Task: estimate the r2SCAN+U+rVV10 result for PbVBr4 (C2/m).
Answer: hole effective mass at 2° from the c axis 1.9 m₀, mh* (∥ b) 4.0 m₀ and hole effective mass at 2° from the a* axis 21 m₀

Task: estimate the DFT-r2SCAN result for Ta2V3Ir (P63/mmc).
Answer: N(EF) including spin-orbit coupling 0.83 per eV per atom and SOC-corrected cohesive energy 6.33 eV atom⁻¹

Q: What does r2SCAN with HSE06 band edges give for a Sr vacancy defect in α-SrCN2 (in the growth regime where the defect forms most readily) (remark: further charges may be stable)?
A: The formation energy with the Fermi level at midgap is 3.77 eV.

Task: estimate the rSCAN result for HfNbC2 (R-3m) (+2% isotropic strain within the (11-20) plane).
Answer: average vF 6.338 10⁵ m/s

Task: estimate the RPBE result for the (10-10) face of U3TiGe5 (P63/mcm).
Answer: RPBE adsorption energy of C 2.05 eV

Q: What does DFT-r2SCAN give for Co2RuGaC (P4/mmm)?
A: The unscreened free-electron (Drude) plasma energy is 2.50 eV, the minimum principal-axis bare plasma energy ħω_p,min is 2.11 eV, the lowest-energy plasmon is 16.77 eV, the percentage of solar radiation absorbed by an opaque slab is 47 %, the visible light transmission (VLT) through a 10 nm film is 23 % and the spectral width of the indefinite-permittivity range is 0.00 eV.

Task: estimate the DFT-r2SCAN result for Li2Co12P7 (P-6).
Answer: maximum spin moment within an atomic sphere 0.96 μ_B

Task: estimate the r2SCAN with HSE06 band edges result for Si on Al's site in CaAlTaO5 (C2/c) (remark: further charges may be stable).
Answer: FWHM at room temperature of the luminescence from hole capture by a centre of charge 0 0.70 eV

Task: estimate the r2SCAN+rVV10 result for the (100) face of Rh2Sn (Pnma).
Answer: WF 4.54 eV

Task: estimate the r2SCAN+rVV10 result for Cs3CaCd2Br9 (P-3m1).
Answer: average Bader charge of Cs 0.87 e, average Bader charge of Ca 1.54 e, average Bader charge of Cd 1.12 e and average Bader charge of Br -0.71 e

Task: estimate the DFT-r2SCAN result for LaRhAuAl2 (P4/nmm).
Answer: La 5d electron count per atom (filled states) 2.1, occupied La 5d band center relative to the Fermi level -2.59 eV, La 4f electron count per atom (filled states) 0.2, occupied La 4f band center relative to the Fermi level -1.95 eV, Rh 4d electron count per atom (filled states) 8.5 and occupied Rh 4d band center relative to the Fermi level -2.78 eV

Task: estimate the DFT-r2SCAN result for RaSr3F8 (Pm-3m).
Answer: electron effective mass m* 0.53 m₀

Task: estimate the DFT-r2SCAN result for Y3GaO6 (Cmc21) (at 600 K).
Answer: 3rd-order/2nd-order force ratio in percent for thermal displacements with classical statistics 22, Γ_4ph as a percentage of Γ_total for heat-carrying phonons 10 and coherences' conductivity κC as a percentage of total lattice thermal conductivity 22

Q: What does DFT-r2SCAN give for Mg3ZnO4 (R-3m)?
A: The cell length a is 2.983 angstrom, the c-axis lattice parameter is 29.18 angstrom, the D_calc is 4.482 g/cc, the mean distance to the closest neighbouring atom is 2.100 angstrom, the shortest bond length from Zn to its first coordination sphere is 2.136 angstrom and the d_max from Zn to its first coordination shell is 2.136 angstrom.

Task: estimate the DFT (LDA) result for Nb3VO10 (P1) (remark: doubtful: it includes the strain energy of another functional's geometry).
Answer: ΔHf -2.77 eV atom⁻¹

Q: What does DFT-r2SCAN give for CsNaPo (P4/nmm)?
A: The average volume per atom is 43.3 Å³/atom.